Calculated properties

Calculations on A15 AlV₃ with r²SCAN yield a vibrational entropy at 50 K of 5.2 J/(mol K), a vibrational entropy at 100 K of 26.4 J/(mol K), a vibrational entropy at 200 K of 71.6 J/(mol K), a vibrational entropy at 298 K of 106.0 J/(mol K), a vibrational entropy at 600 K of 172.0 J/(mol K) and a vibrational entropy at 1000 K of 222.0 J/(mol K).
With r²SCAN, we obtain for EuKNaNbO₅ [#129] a vibrational entropy at 50 K of 18.9 J/(mol K), a vibrational entropy at 100 K of 62.1 J/(mol K), a vibrational entropy at 200 K of 146.7 J/(mol K), a vibrational entropy at 298 K of 213.3 J/(mol K), a vibrational entropy at 600 K of 352.8 J/(mol K) and a vibrational entropy at 1000 K of 462.6 J/(mol K).
With r²SCAN+rVV10, we obtain for Cs2ZnCl4 [Pnma] a vibrational entropy at 50 K of 72.8 J/(mol K), a vibrational entropy at 100 K of 152.6 J/(mol K), a vibrational entropy at 200 K of 255.5 J/(mol K), a vibrational entropy at 298 K of 320.6 J/(mol K), a vibrational entropy at 600 K of 440.3 J/(mol K) and a vibrational entropy at 1000 K of 528.5 J/(mol K).
Calculations on Ba₂CaWO₆ (barium calcium tungstate) [#12] with r²SCAN yield a vibrational entropy at 50 K of 28 J/(mol K), a vibrational entropy at 100 K of 84 J/(mol K), a vibrational entropy at 200 K of 182 J/(mol K), a vibrational entropy at 298 K of 257 J/(mol K), a vibrational entropy at 600 K of 413 J/(mol K) and a vibrational entropy at 1000 K of 535 J/(mol K).
With r²SCAN+U, we obtain for KNiO₉P₃ [#146] a vibrational entropy at 50 K of 17 J/(mol K), a vibrational entropy at 100 K of 62 J/(mol K), a vibrational entropy at 200 K of 155 J/(mol K), a vibrational entropy at 298 K of 237 J/(mol K), a vibrational entropy at 600 K of 421 J/(mol K) and a vibrational entropy at 1000 K of 582 J/(mol K).
With r²SCAN+rVV10, we obtain for Rb2CuBr3 [Pnma] a vibrational entropy at 50 K of 61.8 J/(mol K), a vibrational entropy at 100 K of 139.8 J/(mol K), a vibrational entropy at 200 K of 235.2 J/(mol K), a vibrational entropy at 298 K of 293.4 J/(mol K), a vibrational entropy at 600 K of 397.2 J/(mol K) and a vibrational entropy at 1000 K of 473.4 J/(mol K).
With r²SCAN+rVV10, we obtain for Bi₅La₃Mg [#193] a vibrational entropy at 50 K of 97.2 J/(mol K), a vibrational entropy at 100 K of 214.2 J/(mol K), a vibrational entropy at 200 K of 357.3 J/(mol K), a vibrational entropy at 298 K of 444.6 J/(mol K), a vibrational entropy at 600 K of 600.3 J/(mol K) and a vibrational entropy at 1000 K of 714.6 J/(mol K).
Calculations on F₇MoSr [#4] with r²SCAN+U yield a vibrational entropy at 50 K of 24.3 J/(mol K), a vibrational entropy at 100 K of 71.1 J/(mol K), a vibrational entropy at 200 K of 157.5 J/(mol K), a vibrational entropy at 298 K of 225.9 J/(mol K), a vibrational entropy at 600 K of 367.2 J/(mol K) and a vibrational entropy at 1000 K of 477.9 J/(mol K).
Calculations on Bi₂Co₂NbSc [#31] with r²SCAN yield a vibrational entropy at 50 K of 18.0 J/(mol K), a vibrational entropy at 100 K of 63.0 J/(mol K), a vibrational entropy at 200 K of 141.0 J/(mol K), a vibrational entropy at 298 K of 195.0 J/(mol K), a vibrational entropy at 600 K of 296.4 J/(mol K) and a vibrational entropy at 1000 K of 372.0 J/(mol K).
With r²SCAN+rVV10, we obtain for Ba₅CrN₅ [#12] a vibrational entropy at 50 K of 45 J/(mol K), a vibrational entropy at 100 K of 122 J/(mol K), a vibrational entropy at 200 K of 242 J/(mol K), a vibrational entropy at 298 K of 329 J/(mol K), a vibrational entropy at 600 K of 503 J/(mol K) and a vibrational entropy at 1000 K of 638 J/(mol K).
Calculations on BaHP [#160] with r²SCAN yield a vibrational entropy at 50 K of 12.9 J/(mol K), a vibrational entropy at 100 K of 34.8 J/(mol K), a vibrational entropy at 200 K of 66.9 J/(mol K), a vibrational entropy at 298 K of 89.1 J/(mol K), a vibrational entropy at 600 K of 132.9 J/(mol K) and a vibrational entropy at 1000 K of 167.4 J/(mol K).
Calculations on RbHoSe2 [R-3m] with r²SCAN+rVV10 yield a vibrational entropy at 50 K of 25.6 J/(mol K), a vibrational entropy at 100 K of 70.0 J/(mol K), a vibrational entropy at 200 K of 130.8 J/(mol K), a vibrational entropy at 298 K of 168.8 J/(mol K), a vibrational entropy at 600 K of 237.6 J/(mol K) and a vibrational entropy at 1000 K of 288.4 J/(mol K).